First-principles data

When FeRuRhGe (F-43m, No. 216) is calculated with DFT-HSE06, the unit cell volume (16 atoms) is 213.8 Å³.

We ran DFT-r2SCAN on HfTaCu2Si4 (P4mm, No. 99) and found that its unit cell volume is 115.5 Å³ and its number of formula units Z is 1.

We ran r2SCAN+rVV10 on KCa2Y2Mg2Co6Si6 (I4/mmm, No. 139) and found that its unit cell volume is 711.4 Å³, its number of atoms in the cell is 38 and its volume per atom is 18.72 Å³.

We ran MACE-MPA-0 (machine-learned potential) on Ti2Ru3Bi2 (R3m, No. 160) and found that its unit cell volume (hexagonal axes, 21 atoms) is 375.5 Å³.

We ran r2SCAN+rVV10 on C6H5BrN2O2 (Pna21, No. 33) and found that its unit cell volume (Z = 4) is 692.5 Å³.

When Sc4ZrCu (P4/mmm, No. 123) is calculated with DFT-PBEsol, the unit cell volume (Z = 1) is 126.7 Å³.

When rock-salt lithium bromide (Fm-3m, No. 225) is calculated with PBE+D3(BJ), the unit cell volume (Z = 4) is 158.4 Å³ and the volume per atom is 19.80 Å³.

When Ag2GeS3 (Cmc21, No. 36) is calculated with DFT-HSE06, the unit cell volume (24 atoms) is 545.8 Å³.

When MgIrAs2 (R3m, No. 160) is calculated with PET-OMAD-S (machine-learned potential), the unit cell volume (hexagonal axes) is 278.0 Å³ and the number of formula units Z is 3.

When LaHgAsO (P4/nmm, No. 129) is calculated with DFT (LDA), the unit cell volume is 156.8 Å³, the number of formula units Z is 2 and the volume per atom is 19.59 Å³.

When Sc2Ni12Si7 (P-3, No. 147) is calculated with DFT-r2SCAN, the unit cell volume (Z = 1) is 255.8 Å³ and the volume per atom is 12.18 Å³.

When Ga2SbPAs2 (I-4m2, No. 119) is calculated with DFT-PBEsol, the unit cell volume is 297.3 Å³ and the number of formula units Z is 2.

We ran r2SCAN+rVV10 on Sc2VTe5 (C2/m, No. 12) and found that its unit cell volume is 2293 Å³ and its number of atoms in the cell is 80.

When NbCo6Ge6 (P6/mmm) is calculated with DFT-PBEsol, the unit cell volume (13 atoms) is 162.8 Å³.

We ran GFN1-xTB (tight binding) on AlB5N6 (Amm2) (remark: doubtful: it relaxed to a cell whose proportions differ from the given one's by over 8%) and found that its unit cell volume (24 atoms) is 262.9 Å³.

We ran DFT-r2SCAN on Ba2MgSnTe4 (P2/m, No. 10) and found that its unit cell volume is 292.2 Å³ and its number of formula units Z is 1.